HSE06 + spin-orbit coupling run on BaSrBi2O6 in P21, no. 4, holes in the valence band finished: highest power factor over relaxation time (300 K) = 19 ×10¹⁰ W/(m K² s), highest power factor over relaxation time (600 K) = 45 ×10¹⁰ W/(m K² s), highest power factor over relaxation time (900 K) = 62 ×10¹⁰ W/(m K² s)
r2SCAN + spin-orbit coupling run on Pd3S in Cmcm, electrons (remark: The undoped crystal's own electrons and holes change the coefficient by 10 μV/K or more up to 10²¹ per cm³ at 300 K, up to 10²¹ at 600 K and up to 10²¹ at 900 K, and the second set's often at heavier doping and lower temperature too. Those values, of which some even have their sign reversed, hang on the overlap, and on giving electrons and holes the same relaxation time. r2SCAN can close a real gap. HSE06 gives these bands no gap) finished: highest power factor over relaxation time (300 K) = 3.9 ×10¹⁰ W/(m K² s), highest power factor over relaxation time (600 K) = 6.5 ×10¹⁰ W/(m K² s), highest power factor over relaxation time (900 K) = 8.7 ×10¹⁰ W/(m K² s)
r2SCAN + spin-orbit coupling run on Ca3In2As4 in Pnnm, no. 58, n-type conduction (remark: The undoped crystal's own electrons and holes change the coefficient by 10 μV/K or more up to 10¹⁸ per cm³ at 900 K, and the second set's often at heavier doping and lower temperature too. Those values hang on the gap, and on giving electrons and holes the same relaxation time. r2SCAN usually makes a gap too narrow. HSE06 gives these bands a gap of 0.82 eV) finished: highest power factor over relaxation time (300 K) = 8.6 ×10¹⁰ W/(m K² s), highest power factor over relaxation time (600 K) = 19 ×10¹⁰ W/(m K² s), highest power factor over relaxation time (900 K) = 29 ×10¹⁰ W/(m K² s)
HSE06 + spin-orbit coupling run on Sr3GaP3 in Cmce, no. 64, holes in the valence band finished: highest power factor over relaxation time (300 K) = 7.6 ×10¹⁰ W/(m K² s), highest power factor over relaxation time (600 K) = 20 ×10¹⁰ W/(m K² s), highest power factor over relaxation time (900 K) = 29 ×10¹⁰ W/(m K² s)